Simulation summary

Mg2Cd5STe6 (R3m), -1.2% biaxial strain in the (0001) plane by GGA-PBEsol (remark: without LO-TO splitting) → highest-frequency Γ mode without LO–TO splitting 357 1/cm
orthorhombic Ta$_5$B$_6$(111)/hexagonal SrAgP(10-10) junction by r2SCAN+rVV10 → minimum interfacial distance 1.97 Å, interfacial dipole 0.985 eV
Na$_4$LiNi$_5$O$_{10}$ (C2/m, no. 12) by r2SCAN+U shifted to the HSE06 gap → calculated optical absorption onset relative to E$_g$ 0.36 eV, E$_{onset}$ (direct absorption, α = 10/μm) 2.68 eV, direct-transition absorption coefficient α(589 nm) 0.00 per μm, photovoltaic efficiency limit of a 0.5 μm film from direct optical transitions 12.2 %
NiIr2Se5 (Cmcm) by r2SCAN+rVV10 (remark: has imaginary modes; without LO-TO splitting) → highest-frequency Γ mode without LO–TO splitting 301 1/cm
La$_2$CoPtGe$_4$ (Amm2, no. 38) by r²SCAN → ρλ along the worst axis 64.7 ×10⁻¹⁶ Ω m²
NbMn$_3$Pd$_{12}$ (P4/mmm, no. 123) by r²SCAN → on-site magnetic moment m_Nb -0.07 μB
Sr$_2$CuGaO$_3$S (P4/nmm, no. 129), p-type carriers by r2SCAN with spin–orbit coupling (remark: The undoped crystal's own electrons and holes change the coefficient by 10 μV/K or more up to 10¹⁸ per cm³ at 900 K, and the second set's often at heavier doping and lower temperature too. Those values hang on the gap, and on giving electrons and holes the same relaxation time. r2SCAN usually makes a gap too narrow. HSE06 gives these bands a gap of 2.05 eV) → maximum PF/τ at room temperature 8.8 ×10¹⁰ W/(m K² s), maximum PF/τ at 600 K 15 ×10¹⁰ W/(m K² s), maximum PF/τ at 900 K 19 ×10¹⁰ W/(m K² s)
Mn2FeF8 (I-42m) by HSE06 → calculated E$_g$ (one spin channel) 8.46 eV
K2LiI2Br (Immm) by GGA-PBEsol (remark: without LO-TO splitting) → highest-frequency Γ mode without LO–TO splitting 219 1/cm
V$_2$Ni$_2$GeSi (P4mm, no. 99) by r2SCAN+rVV10 → calculated band gap 0.00 eV
RbZnBP2O8 (P-1), at 600 K by r²SCAN → size of cubic forces relative to harmonic forces in per cent for classical thermal motion 19, Γ$_{4ph}$ as a percentage of Γ$_{total}$ for heat-carrying phonons 28, 100 × κ$_C$/(κ$_P$ + κ$_C$) 55
SrGaSb (Pnma, no. 62) by r2SCAN+rVV10 → DOS-weighted average of E − E$_F$ over occupied Sb 5p states -2.20 eV
alpha-potassium yttrium tungstate, (22-1) surface plane, terminated by half a layer of O over O, KWO, half a layer of O and YO, from the bulk band edges by HSE06 → surface electron affinity 3.52 eV
SrCuSbOSe2 (P21/m), F on O's site by r2SCAN with HSE06 band edges → number of unpaired electrons in the +1 charge state 0.00, number of unpaired electrons in the 0 charge state 1, number of unpaired electrons in the -1 charge state 0.00
Rb$_2$KPu$_3$O$_{12}$ (R-3m, no. 166) by r2SCAN+U → Pu–O nearest-neighbor distance 1.79 Å, Rb–O nearest-neighbor distance 2.90 Å, K–O nearest-neighbor distance 2.94 Å
NiSnTe4 (P2/m) by r2SCAN+rVV10 → ρλ along the worst axis 39.2 ×10⁻¹⁶ Ω m²
K$_9$Y$_3$Si$_{12}$O$_{32}$F$_2$ (P-1, no. 2) by r²SCAN → ΔE$_f$ -3.04 eV/atom
MoSi2-type TaNi$_2$(110)/monoclinic ZrSe$_3$(001) junction by r2SCAN+rVV10 → minimum interfacial distance 2.42 Å, interfacial dipole 0.06 eV
FeRh$_4$CuGa$_2$ (P4/mmm, no. 123) by PBEsol+SOC → calculated band gap 0.00 eV
MnAl (Pmma), (101) surface, ending in half a plane of Al over half a plane of Al and Mn by r²SCAN → surface energy per unit area 1.81 J m⁻²
cesium tetrabromomanganate(II) (Pnma, no. 62) by r2SCAN+U+rVV10 → EFG V$_{zz}$ (Mn) 0.84 ×10²¹ V/m², asymmetry parameter of the electric field gradient at Mn 0.76, size of the Mn NMR quadrupolar coupling C$_Q$ 6.71 MHz, highest NQR transition frequency for Mn 1.85 MHz
Sb4TeS2 (R-3m) by r2SCAN+D4 → shear modulus μ 19 GPa, E 49 GPa
Ce2PdIn8 (P4/mmm), +1.5% uniaxial strain along [100] by GGA-PBEsol → average volume per atom 23.8 Å^3/atom
CaCo$_4$Sn$_4$Ge$_2$ (I-42m, no. 121) by r²SCAN → net μ$_{spin}$ (SOC) 0.15 μB per formula unit
SrTiGeO$_5$ (P2$_1$/c, no. 14) by r²SCAN → highest LO frequency of the IR-active modes 873 1/cm
Sr$_2$ZnPtO$_6$ (I4/m, no. 87) by r²SCAN → reflectance dip wavelength 570 nm, reflectance at the dip 10 %
RbNdW$_2$O$_8$ (C2/c, no. 15) by r²SCAN → Rb root mean square displacement (1D RMSD) at 298 K 0.111 Å, Nd root mean square displacement (1D RMSD) at 298 K 0.068 Å, W root mean square displacement (1D RMSD) at 298 K 0.065 Å, O root mean square displacement (1D RMSD) at 298 K 0.090 Å
Ca$_2$MgO$_3$ (P-3m1, no. 164), missing magnesium atom ($\mathrm{V_{Mg}}$), in the growth regime where the defect forms most readily by r2SCAN with HSE06 band edges → defect formation enthalpy with the Fermi energy at midgap 0.38 eV
BaInSn$_3$ (Cmcm, no. 63) by r²SCAN → density of states at the Fermi level with spin-orbit coupling 0.38 per eV per atom
Sc$_6$IrIn$_5$ (Immm, no. 71) by r²SCAN → Sc 3d PDOS per atom integrated over occupied states 1.9, DOS-weighted average of E − E$_F$ over occupied Sc 3d states -1.82 eV, Ir 5d PDOS per atom integrated over occupied states 8.0, DOS-weighted average of E − E$_F$ over occupied Ir 5d states -2.92 eV, In 5s PDOS per atom integrated over occupied states 1.1, DOS-weighted average of E − E$_F$ over occupied In 5s states -6.05 eV
In5BP2As4 (P4mm) by TM (remark: doubtful: it includes the strain energy of another functional's geometry) → ΔE$_f$ 0.18 eV/atom
Sc4ZnS2 (Cmcm) by r²SCAN → ρλ along the worst axis 35.6 ×10⁻¹⁶ Ω m²